{"compound": "CuF₃", "space_group": "Im3̄", "method": "r2SCAN", "elastic constant (C11) [GPa]": 181, "elastic constant (C12) [GPa]": 3.0, "elastic constant (C44) [GPa]": 28.0}
{"compound": "GeNbO4", "space_group": "Cc", "method": "r2SCAN", "computed band gap [eV]": 2.24}